Fe2CoPt2Ni3 [Pmmm] | PBEsol (remark: another spin order may be lower) | net magnetic moment 10.34 μB per formula unit
Cs2Ta2Te3Se3 [P3m1] | r2SCAN+rVV10 | net magnetic moment 0.00 μB per formula unit
CsAlSiO4 [P63] | r2SCAN | net magnetic moment 0.00 μB per formula unit
Ni3N (trinickel nitride) [P-6m2] | PBEsol+SOC (remark: another spin order may be lower) | net magnetic moment 0.55 μB per formula unit
La2MgHfO6 [P21/c] | PBE | net magnetic moment 0.00 μB per formula unit
Ge2MnTe4 [R-3m] | rev-vdW-DF2 (remark: other calculations of this phase find no net moment) | net magnetic moment 3.00 μB per formula unit
Cu4Te2SeF [I-42m] | r2SCAN | net magnetic moment 0.00 μB per formula unit
Mg2Al2S5 [P-3m1] | optB86b-vdW | net magnetic moment 0.00 μB per formula unit
BiScSe3 [Pnma] | r2SCAN+rVV10 | net magnetic moment 0.00 μB per formula unit
OsAl3 [P42/mnm] | PBE | net magnetic moment 0.00 μB per formula unit
Lu3IrCo2 [P-3m1] | PBEsol (remark: another spin order may be lower) | net magnetic moment 0.50 μB per formula unit
Y4Cd3F18 [I-43m] | PBEsol | net magnetic moment 0.00 μB per formula unit
Ta2TiFe3Co3Si3 [Imm2] | PBEsol (remark: another spin order may be lower) | net magnetic moment 5.00 μB per formula unit
δ-molybdenum mononitride [P63mc] | r2SCAN | net magnetic moment 0.00 μB per formula unit
NiGe [P63/mmc] | r2SCAN | net magnetic moment 0.00 μB per formula unit
MgTaNbO6 [P3] | PBE | net magnetic moment 0.00 μB per formula unit